Simulation summary

Task: estimate the GGA-PBEsol result for VNbP₂ (Pmc2₁).
Answer: unit-cell volume (Z = 2) 114.9 Å³

Task: estimate the PET-OMat-S (machine-learned potential) result for Ca₂MgPdCu (Imm2).
Answer: volume of the unit cell 230.1 Å³ and number of formula units Z 2

Q: What does SevenNet-l3i5 (machine-learned potential) give for ordered Ga₀.₄Al₀.₆Sb (Cm)?
A: The unit cell volume is 599.8 Å³ and the number of atoms in the cell is 20.

Q: What does r2SCAN+rVV10 give for MgZn₄S₅ (P3m1)?
A: The volume of the unit cell is 399.2 Å³ and the number of formula units Z is 2.

Task: estimate the r²SCAN result for Hf₅Ta₃W₄C₁₂ (C2/m).
Answer: unit cell volume (48 atoms) 540.0 Å³

Task: estimate the SevenNet-0 (machine-learned potential) result for FePtRhGe (F4̄3m).
Answer: cell volume (16 atoms) 233.4 Å³

Q: What does GGA-PBEsol give for ScV₄N₅ (P4/mmm)?
A: The unit cell volume is 150.4 Å³, the number of atoms in the cell is 10 and the volume per atom is 15.04 Å³.

Task: estimate the GGA-PBEsol result for In₄AsSb₃ (Amm2).
Answer: unit-cell volume 528.4 Å³ and number of formula units Z 2

Q: What does GGA-PBEsol give for Au6GeBi2 (P-3m1)?
A: The conventional cell volume (9 atoms) is 181.4 Å³.

Q: What does r²SCAN give for ZnCN₂ (zinc cyanamide) (I4̄2d)?
A: The cell volume V (32 atoms) is 417.6 Å³.

Task: estimate the r²SCAN result for Cs₂SnCl₆ (cesium hexachlorostannate) (P3̄m1).
Answer: volume of the unit cell (9 atoms) 283.2 Å³

Q: What does GGA-PBEsol give for Cs2NaAlCl6 (Fm-3m)?
A: The conventional cell volume (40 atoms) is 1062 Å³ and the volume per atom is 26.54 Å³.

Q: What does optB86b-vdW give for NbWRu₆Si₄ (I4/mmm)?
A: The unit cell volume is 321.8 Å³ and the number of atoms in the cell is 24.

Q: What does r²SCAN give for Al₄N₃As (Cm)?
A: The unit cell volume (Z = 2) is 207.9 Å³.

Task: estimate the TM result for Nb₄TaW (P2/m).
Answer: unit-cell volume 104.5 Å³ and number of atoms in the cell 6

Q: What does PET-OMat-S (machine-learned potential) give for Co₂CuAl₃ (Cmmm)?
A: The unit-cell volume is 145.8 Å³, the number of atoms in the cell is 12 and the volume per atom is 12.15 Å³.

Q: What does HISS give for CaCo₂SiSb (Fmm2)?
A: The unit cell volume is 331.6 Å³ and the number of formula units Z is 4.

Task: estimate the HSE result for Cs₂Cd₂SnTe₄ (C2/m).
Answer: conventional cell volume (Z = 2) 702.2 Å³ and volume per atom 39.01 Å³

Task: estimate the optB88-vdW result for TiHg (P4/nmm).
Answer: cell volume V (4 atoms) 74.65 Å³ and volume per atom 18.66 Å³

Q: What does rev-vdW-DF2 give for Ge₄SnS₄Te (R3m)?
A: The unit cell volume (hexagonal axes) is 705.5 Å³ and the number of formula units Z is 3.

Q: What does r²SCAN give for Pd7Ge2Si2 (P3m1)?
A: The volume of the conventional unit cell (Z = 1) is 175.9 Å³.

Task: estimate the PET-OMat-S+D3(BJ) (machine-learned potential) result for Sb₂Se₃ (antimony selenide) (Pnma).
Answer: conventional cell volume (Z = 4) 528.1 Å³ and volume per atom 26.41 Å³

Q: What does PBEsol+D3(BJ) give for cubic perovskite lithium barium hydride?
A: The unit cell volume (5 atoms) is 58.35 Å³.

Q: What does MACE-MPA-0 (machine-learned potential) give for ordered Ba₁.₅Sr₀.₅Sb (Immm)?
A: The volume of the conventional unit cell (12 atoms) is 506.3 Å³ and the volume per atom is 42.19 Å³.

Task: estimate the LDA result for NbTiC₂ (P4/mmm).
Answer: unit cell volume 41.08 Å³ and number of formula units Z 1

Q: What does rigid-ion Morse (force field) give for BaSr₃Zr₄O₁₂ (Amm2)?
A: The cell volume V is 571.2 Å³ and the number of atoms in the cell is 40.

Task: estimate the HSE12+SOC result for NiAuAl₂ (P3m1).
Answer: cell volume 59.17 Å³ and number of atoms in the cell 4

Task: estimate the r2SCAN+U result for K₂Co(SeO₄)₂·2H₂O (P1̄).
Answer: unit cell volume 237.7 Å³ and number of atoms in the cell 19

Q: What does r²SCAN give for HfSeS (P3m1)?
A: The unit cell volume is 74.94 Å³ and the number of formula units Z is 1.

Task: estimate the GGA-PBEsol result for costibite (cobalt antimony sulfide).
Answer: volume of the unit cell (Z = 2) 98.71 Å³ and volume per atom 16.45 Å³

Q: What does HSE give for Ta₂CrCo (I4/mmm)?
A: The unit cell volume (Z = 2) is 117.0 Å³.

Task: estimate the r2SCAN+rVV10 result for TlGd₄Al₃Ta₂O₁₆ (Pc).
Answer: unit cell volume 623.0 Å³ and number of formula units Z 2